DFT results

HSE06 hybrid DFT run on Cd₂SnGeP₄ (No. 82) finished: total magnetic moment per atom = 0.00 μB per atom
HSE06 hybrid DFT run on Y3PdCd2 (P4/mmm) finished: frequency of the lowest Γ-point optical mode (negative values denote imaginary frequencies) = 62.09 1/cm
TPSSh run on platinum(II) sulfide (PtS) (No. 84), -4.5% uniaxial strain along [110], other dimensions held finished: theoretical VBM–CBM gap = 0.97 eV; vs observed: unstrained PtS (P42/mmc): optical gap = 0.8 eV (300 K, direct)
r2SCAN meta-GGA run on Mg3ZnSe4 (I-42m) finished: calculated density = 3.71 g/cm3, energy relative to competing phases = 14 meV/atom, cohesive energy = 3.39 eV/atom
HSE06 hybrid DFT run on BaAgScSe3 (P21/m), K on Ba's site finished: (-1/0) charge transition level above the VBM = 0.03 eV, (-1/0) charge transition level below the CBM = 1.39 eV
r2SCAN+rVV10 run on P4/mbm Hf₃Ge₂(111)/P6₃mc AlN(101̄0) junction finished: shortest film–substrate distance = 2.16 Å, dipole potential step across the interface = 0.628 eV
r2SCAN meta-GGA run on ScNi₂B (No. 180) finished: ε″ (interband, 3 eV) = 16, ε″ (interband, 5 eV) = 10
r2SCAN meta-GGA run on Ag₃VTe₄ (No. 215), platinum on the silver site, 1 in 12 finished: lattice parameter a = 6.374 Å, average bond length at the dopant site (4 nearest neighbors) = 2.599 Å, per-atom volume change ΔV/V0 = -1.617 %
r2SCAN meta-GGA run on Hf₂Pt₉Cu (No. 123) finished: lightness (L*) = 83, a* coordinate in CIELAB color space = -2, b* = 1, metric chroma C*ab = 2
r2SCAN meta-GGA run on Ba8PtAu2 (C2/m), (221) surface, ending in Au over Ba finished: displacement of surface gold atoms away from the middle of the slab = -0.29 Å
r2SCAN meta-GGA run on KTbP₄O₁₂ (No. 4) finished: heat of formation = -2.67 eV/atom
r2SCAN+rVV10 run on Na₃CeY₃Se₈ (No. 166) finished: E(VB) − E(VB−1) = 0.00 eV
r2SCAN meta-GGA run on Hf₂In₃ (No. 43) finished: ε″ (interband, 3 eV) = 17, ε″ (interband, 5 eV) = 12
r2SCAN meta-GGA run on Sr₄N₂ClI (No. 166) finished: theoretical minimum direct band gap = 2.243 eV
r2SCAN meta-GGA run on CmAuAl₄Ge₂ (No. 166) finished: ε″ (interband, 3 eV) = 19, ε″ (interband, 5 eV) = 11
r2SCAN meta-GGA run on RhPtGe (F-43m) finished: lattice parameter a = 5.753 Å, calculated density = 12.93 g/cm3, average nearest-neighbor distance = 2.491 Å
r2SCAN-L run on Hf₃Si₂ (No. 127) finished: V/N = 18.0 Å3/atom
r2SCAN meta-GGA run on Sr₅AgGa₂ (No. 140) finished: lightness (L*) = 83, a* coordinate in CIELAB color space = -7, b* = 2, metric chroma C*ab = 7
AM05 run on ordered PbSi₀.₂₅Ge₀.₇₅ (No. 156), -1.5% biaxial strain in the (10-10) plane finished: electronic density of states near the Fermi level (within about 0.2 eV) = 0.154 states/eV per atom, strain-induced change in total energy = 3.804 meV/atom, average in-plane stress (tensile positive) = -1.289 GPa
r2SCAN meta-GGA run on Ba₂AlF₇ (No. 15) finished: CBM effective mass = 0.54 m0
r2SCAN with HSE06 band edges run on Ba4AgAuO6 (Cmcm), Ba on Ag's site finished: unpaired-electron count n_unp at a net charge of +1 = 0.00, unpaired-electron count n_unp at a net charge of 0 = 1, unpaired-electron count n_unp at a net charge of -1 = 0.00
Boltzmann equation in r2SCAN run on β-boron oxide (No. 36), temperature: 300 finished: average lattice thermal conductivity at 300 K from the Boltzmann transport equation with r2SCAN = 109.70 W/mK, smallest principal value of the lattice thermal conductivity tensor at 300 K from the Boltzmann transport equation with r²SCAN = 98.41 W/mK, lattice thermal conductivity anisotropy ratio κ_max/κ_min at 300 K (BTE, r2SCAN) = 1.19, average phonon linewidth-to-frequency ratio at 300 K from the Boltzmann transport equation with r2SCAN = 0.35 %, r2SCAN BTE coherent share of κ_lat at 300 K = 0.27 %; vs observed: B2O3 (amorphous): thermal conductivity = 0.58 W/(m K) (300 K)
GAM run on Sc₂HfC₂ (No. 71) finished: electronic density of states near the Fermi level (within about 0.4 eV) = 0.448 states/eV per atom
r2SCAN with HSE06 band edges run on matlockite-type SrClF (P4/nmm), La on Sr's site, in the growth that favours it most finished: formation energy at the VBM for charge state +1 = -5.64 eV, formation energy at the VBM for charge state -1 = 8.17 eV